DFT results

Calculations on W₃Ag (R-3m) with DFT-PBEsol yield a unit cell volume (hexagonal axes) of 190.0 Å³, a number of formula units Z of 3 and a volume per atom of 15.83 Å³.
With DFT-PBE, we obtain for Zr₄Al₂SbP (Pm) a unit cell volume (8 atoms) of 158.5 Å³.
Calculations on Y₂Pt₃Si₂ (Pbam) with DFT-r2SCAN yield a unit cell volume (14 atoms) of 247.4 Å³ and a volume per atom of 17.67 Å³.
With DFT-r2SCAN, we obtain for Nb3Mn8Ga (R3m) a unit cell volume (hexagonal axes, 36 atoms) of 513.7 Å³.
With PET-OMat-S (machine-learned potential), we obtain for InGa2Sn (P4/nmm) a unit cell volume of 190.8 Å³ and a number of atoms in the cell of 8.
With PET-OMAD-S (machine-learned potential), we obtain for Cs2LiInI6 (P4/mmm) a unit cell volume (Z = 1) of 411.0 Å³.
Calculations on HfZr2VO8 (I-42m) with DFT-PBEsol yield a unit cell volume of 259.3 Å³ and a number of atoms in the cell of 24.
With MACE-MPA-0 (machine-learned potential), we obtain for LaFeSi₃ (I4mm) a unit cell volume of 170.6 Å³, a number of formula units Z of 2 and a volume per atom of 17.06 Å³.
With MACE-MPA-0 (machine-learned potential), we obtain for KNbSe₃ (R3m) a unit cell volume (hexagonal axes) of 423.5 Å³ and a number of atoms in the cell of 15.
Calculations on palladium ditelluride (P-3m1) with DFT (LDA) yield a unit cell volume of 70.36 Å³, a number of formula units Z of 1 and a volume per atom of 23.45 Å³.
With HSE06+D3, we obtain for GeGaBiSe (P3m1) a unit cell volume of 114.6 Å³ and a number of atoms in the cell of 4.
With DFT-PBE, we obtain for fcc iridium (Fm-3m) a unit cell volume (4 atoms) of 58.07 Å³.
Calculations on Li₂ReNi₃O₈ (R-3m) with PBE+U yield a unit cell volume (hexagonal axes) of 453.6 Å³, a number of atoms in the cell of 42 and a volume per atom of 10.80 Å³.
Calculations on ScAl₃O₆ (Cm) with MACE-MPA-0+D3(BJ) (machine-learned potential) yield a unit cell volume of 202.3 Å³, a number of atoms in the cell of 20 and a volume per atom of 10.12 Å³.
Calculations on Tm3CrO6 (R-3) with DFT-r2SCAN yield a unit cell volume (hexagonal axes, Z = 6) of 766.8 Å³.
With BEEF-vdW, we obtain for Zn₂ScPd₂ (C2/m) a unit cell volume of 165.5 Å³ and a number of atoms in the cell of 10.
Calculations on TaIrSi (F-43m) with PET-OMAD-S (machine-learned potential) yield a unit cell volume (12 atoms) of 205.5 Å³.
Calculations on RbBaGdH₆ (P-6) with DFT-r2SCAN yield a unit cell volume of 140.2 Å³ and a number of formula units Z of 1.
Calculations on AgNCO (R3m) with DFT-r2SCAN yield a unit cell volume (hexagonal axes, 12 atoms) of 178.7 Å³.
With DFT-r2SCAN, we obtain for Ge₅Si₇C₄ (Pm) a unit cell volume of 249.1 Å³ and a number of formula units Z of 1.
Calculations on CoAg₂SnTe₄ (I-42m) with DFT-PBEsol (remark: not the ground state) yield a unit cell volume of 474.2 Å³ and a number of atoms in the cell of 16.
Calculations on BaInTiNbO6 (R3m) with r²SCAN+rVV10 yield a unit cell volume (hexagonal axes) of 395.1 Å³, a number of formula units Z of 3 and a volume per atom of 13.17 Å³.
With DFT-PBEsol, we obtain for Ag2CuSnTe4 (Aem2) a unit cell volume of 956.6 Å³ and a number of atoms in the cell of 32.
Calculations on LiMgCuSn (F-43m) with PET-OMAD-S (machine-learned potential) yield a unit cell volume (Z = 4) of 259.6 Å³.
With SCAN+rVV10, we obtain for BaSr₂CaSe₄ (Cmmm) a unit cell volume (16 atoms) of 490.6 Å³.
Calculations on TaV₂Si₆ (C222) with DFT-r2SCAN yield a unit cell volume (18 atoms) of 238.0 Å³.
With PBE0, we obtain for RbSiF₅ (Ima2) a unit cell volume (28 atoms) of 420.0 Å³.
Calculations on Mg(OH)2 (Pmn21) with vdW-DF-cx yield a unit cell volume of 86.80 Å³ and a number of atoms in the cell of 10.
With DFT-PBEsol, we obtain for Ti4Pt (R-3m) a unit cell volume (hexagonal axes, Z = 3) of 233.8 Å³.
With CHGNet 0.3.0 (machine-learned potential), we obtain for Ba₃RhC₃N₃ (P6₃/m) a unit cell volume of 426.2 Å³ and a number of formula units Z of 2.
With DFT-PBE, we obtain for ordered Si₀.₅Ge₀.₅C₇ (Imm2) a unit cell volume (32 atoms) of 227.5 Å³.
Calculations on MgZnO₂ (P-4m2) with PET-MAD-S 1.6 (machine-learned potential) yield a unit cell volume of 47.25 Å³ and a number of formula units Z of 1.